First-principles data

When C12H12Br3N2Sb (space group P-1) is calculated with r2SCAN+rVV10, the me* is 2.20 mₑ. We ran r2SCAN+rVV10 on triclinic C₈H₆BrN₃O₂ (space group P1̄, No. 2) (under biaxial strain of +2.4% in the (001) plane, other dimensions fixed) (remark: doubtful) and found that its me* is 5.47 mₑ.